DFT results

formula; space group; theory; maximum ρλ over the transport axes [×10⁻¹⁶ Ω m²]; spin polarization P of the electric current [%]
Li2MgRhO4; P2/m, monoclinic; r²SCAN; 137; -100
Cs2IrI2Br4; I4/mmm, tetragonal; r²SCAN+rVV10; 76.0; -100